- Sn2TaSe6 [C2/m]: r2SCAN+rVV10 CIELAB lightness 65, a* coordinate in CIELAB color space 5, CIELAB b* 3, CIELAB chroma C* 6
- Pd4Cu5Al [P-1]: r2SCAN CIELAB lightness 83, a* coordinate in CIELAB color space 1, CIELAB b* 5, CIELAB chroma C* 5
- SrAuIn2 [P2_1/m]: r2SCAN CIELAB lightness 83, a* coordinate in CIELAB color space -1, CIELAB b* 1, CIELAB chroma C* 2
- Nb2PdSe4S2 [C2/m]: r2SCAN+rVV10 CIELAB lightness 68, a* coordinate in CIELAB color space 0.00, CIELAB b* -1, CIELAB chroma C* 1
- ZrNi4Al [F-43m]: r2SCAN CIELAB lightness 77, a* coordinate in CIELAB color space 3, CIELAB b* -4, CIELAB chroma C* 5
- Pd5Pt2Cu [I4/mmm]: r2SCAN CIELAB lightness 88, a* coordinate in CIELAB color space 1, CIELAB b* 4, CIELAB chroma C* 4
- TaPd4Pt [C2/m]: r2SCAN CIELAB lightness 81, a* coordinate in CIELAB color space 0.00, CIELAB b* -2, CIELAB chroma C* 2
- Zr2MoB6 [P6/mmm]: r2SCAN CIELAB lightness 74, a* coordinate in CIELAB color space 1, CIELAB b* 3, CIELAB chroma C* 3
- Hf2ZrAl2 [P4/mbm]: r2SCAN CIELAB lightness 71, a* coordinate in CIELAB color space 2, CIELAB b* 1, CIELAB chroma C* 3
- TaPd6Cu [P4/mmm]: r2SCAN CIELAB lightness 84, a* coordinate in CIELAB color space -3, CIELAB b* -1, CIELAB chroma C* 3
- LaNiPtZn [R3m]: r2SCAN CIELAB lightness 81, a* coordinate in CIELAB color space -2, CIELAB b* 6, CIELAB chroma C* 6
- YPtAl3 [I4mm]: r2SCAN CIELAB lightness 80, a* coordinate in CIELAB color space 1, CIELAB b* 3, CIELAB chroma C* 3
- CaAg9Sn2 [R-3m]: r2SCAN CIELAB lightness 89, a* coordinate in CIELAB color space -1, CIELAB b* 12, CIELAB chroma C* 12
- Pd3Ag2Au [P21/m]: r2SCAN CIELAB lightness 80, a* coordinate in CIELAB color space 1, CIELAB b* 5, CIELAB chroma C* 5
- Sr4RhAg3 [Pmm2]: r2SCAN CIELAB lightness 79, a* coordinate in CIELAB color space -1, CIELAB b* 4, CIELAB chroma C* 4
- BaPt2Ge2 [Cmcm]: r2SCAN CIELAB lightness 75, a* coordinate in CIELAB color space 1, CIELAB b* 8, CIELAB chroma C* 8
- BaPtSi4 [C2/m]: r2SCAN CIELAB lightness 78, a* coordinate in CIELAB color space 0.00, CIELAB b* 2, CIELAB chroma C* 2
- Ta5Ge3 [I4/mcm]: r2SCAN CIELAB lightness 78, a* coordinate in CIELAB color space 1, CIELAB b* 3, CIELAB chroma C* 3
- TaNiIrZn [F-43m]: r2SCAN CIELAB lightness 75, a* coordinate in CIELAB color space 4, CIELAB b* -1, CIELAB chroma C* 4
- Mg3Rh4Sb [R-3m]: r2SCAN CIELAB lightness 78, a* coordinate in CIELAB color space 0.00, CIELAB b* 2, CIELAB chroma C* 2
- TiTaNb4 [C2/m]: r2SCAN CIELAB lightness 77, a* coordinate in CIELAB color space 4, CIELAB b* -2, CIELAB chroma C* 4
- Re2C [P6_3/mmc]: r2SCAN CIELAB lightness 75, a* coordinate in CIELAB color space 1, CIELAB b* -5, CIELAB chroma C* 5
- Ni6Zn5Si [Immm]: r2SCAN CIELAB lightness 79, a* coordinate in CIELAB color space 0.00, CIELAB b* 14, CIELAB chroma C* 14
- Zr3NbC4 [R-3m]: r2SCAN CIELAB lightness 70, a* coordinate in CIELAB color space 0.00, CIELAB b* 0.00, CIELAB chroma C* 0.00
- Pt12AuSb3 [P4/mmm]: r2SCAN CIELAB lightness 82, a* coordinate in CIELAB color space -1, CIELAB b* -1, CIELAB chroma C* 2
- Sc3RhAu2 [P4/mmm]: r2SCAN CIELAB lightness 67, a* coordinate in CIELAB color space 10, CIELAB b* 13, CIELAB chroma C* 17
- YNiP2 [I-4m2]: r2SCAN CIELAB lightness 72, a* coordinate in CIELAB color space -1, CIELAB b* 4, CIELAB chroma C* 4
- Cs2TlTeSe [P2_1/m]: r2SCAN+rVV10 CIELAB lightness 50, a* coordinate in CIELAB color space -4, CIELAB b* -6, CIELAB chroma C* 7
- TbCoSi [P4/nmm]: r2SCAN CIELAB lightness 74, a* coordinate in CIELAB color space -4, CIELAB b* 8, CIELAB chroma C* 9
- ZrCuGe2 [P4/nmm]: r2SCAN CIELAB lightness 79, a* coordinate in CIELAB color space -3, CIELAB b* 6, CIELAB chroma C* 7
- Zr2Rh3Al [P6_3/mmc]: r2SCAN CIELAB lightness 82, a* coordinate in CIELAB color space 3, CIELAB b* 3, CIELAB chroma C* 4
- Mo2Rh5Ir [Amm2]: r2SCAN CIELAB lightness 86, a* coordinate in CIELAB color space 1, CIELAB b* -3, CIELAB chroma C* 3